Computed values

At the r²SCAN level, PtPdMg (space group Pnma) shows an energy of formation of -0.6 eV per atom. According to r²SCAN, HfSc3Tl3S8 (space group R-3m) has an energy of formation of -1.7 eV per atom. At the r²SCAN level, Y2(SeO3)3 (space group P-1) shows an energy of formation of -2.0 eV per atom. When Y2(SeO3)3 (phase not stated) is measured, the formation enthalpy is -2900 kJ/mol (single crystal, 298 K, solution calorimetry). According to r²SCAN, AlRuFeCr (space group Imm2) has an energy of formation of -0.1 eV per atom.